DFT results

K3LiIrO4 in C2/c; r²SCAN; unit-cell volume 586.8 Å³; number of formula units Z 4; volume per atom 16.30 Å³
Ag$_{3}$CdSc$_{8}$ in #12; MACE-MPA-0 (machine-learned potential); unit-cell volume (Z = 2) 543.3 Å³